B2 CdAg / PBEsol / unit cell volume 36.20 Å³ / number of formula units Z 1